Simulation summary

| Crystal | Space group | Theory | Result |
|---|---|---|---|
| AlB5N3P3 | Amm2 | PBE+D3(BJ) | cell volume V (Z = 2) 283.0 Å³; volume per atom 11.79 Å³ |
| InLiS (indium lithium sulfide) | P4/mmm | PBE | conventional cell volume 66.97 Å³; number of formula units Z 1 |
| Tl3NbO4 (thallium niobium oxide) | Imm2 | r2SCAN | conventional cell volume (Z = 2) 342.7 Å³ |
| AlHfPd2 | P4/mmm | HSEsol | unit cell volume 62.77 Å³; number of atoms in the cell 4 |
| Hg3CdS3Se | Amm2 | PET-MAD-S 1.6 (machine-learned potential) | volume of the unit cell 429.1 Å³; number of formula units Z 2 |
| TaZrHf2Se2Te6 | P1 | r2SCAN+D3(BJ) | cell volume V 342.3 Å³; number of formula units Z 1 |
| NaLiCu2O4 | Cm | r2SCAN | cell volume V 178.9 Å³; number of formula units Z 2; volume per atom 11.18 Å³ |
| ordered CuBS0.5Te1.5 | C2 | optPBE-vdW | cell volume V (16 atoms) 324.7 Å³ |
| SiO2 | Cc | MACE-MPA-0 (machine-learned potential) | volume of the conventional unit cell 380.0 Å³; number of formula units Z 8 |
| WS3 (tungsten sulfide) | P21/m | r2SCAN+rVV10 | cell volume V 157.4 Å³; number of atoms in the cell 8 |
| Ca4Zn3Cu3Al2 | Pm | r2SCAN | cell volume (Z = 1) 226.9 Å³; volume per atom 18.91 Å³ |
| HfWO4 (hafnium tungsten oxide) | P21/c | r2SCAN | volume of the conventional unit cell (Z = 12) 840.2 Å³; volume per atom 11.67 Å³ |
| Sr2Rh4Sn3Ge | P-4m2 | r2SCAN | unit cell volume 214.2 Å³; number of formula units Z 1 |
| intermetallic Zr6Co7Al16 | Fm-3m | PET-MAD-S 1.6 (machine-learned potential) | unit cell volume (116 atoms) 1719 Å³ |
| Mg2NiGe (magnesium nickel germanide) | P63/mmc | r2SCAN | unit cell volume 130.0 Å³; number of formula units Z 2 |
| Ba3LaS4 (barium lanthanum sulfide) | P2/c | r2SCAN+rVV10 | volume of the conventional unit cell 484.6 Å³; number of atoms in the cell 16 |
| ordered MgTe0.25Se0.75 | I-42m | r2SCAN+rVV10 | cell volume V (16 atoms) 443.7 Å³ |
| KAg2LaCl6 (potassium silver lanthanum chloride) | R3 | r2SCAN+rVV10 | conventional cell volume (hexagonal axes) 831.9 Å³; number of atoms in the cell 30; volume per atom 27.73 Å³ |
| LaCdZn2P3 (lanthanum cadmium zinc phosphide) | P63mc | PBEsol | conventional cell volume (Z = 2) 295.4 Å³ |
| Ni5GaP (nickel gallium phosphide) | P4/mmm | LDA | unit cell volume (7 atoms) 76.04 Å³; volume per atom 10.86 Å³ |
| CsCuHfS3 (cesium copper hafnium sulfide) | Cmcm | r2SCAN | volume of the conventional unit cell (24 atoms) 571.4 Å³ |
| Ba2InSe4 (barium indium selenide) | P21/m | PET-OMAD-S (machine-learned potential) | cell volume (14 atoms) 427.0 Å³; volume per atom 30.50 Å³ |
| intermetallic MnCo3Al2 | P4/mmm | r2SCAN | volume of the conventional unit cell 68.82 Å³; number of atoms in the cell 6; volume per atom 11.47 Å³ |
| FeNiLaCaO6 | Pc | r2SCAN | conventional cell volume 219.2 Å³; number of atoms in the cell 20; volume per atom 10.96 Å³ |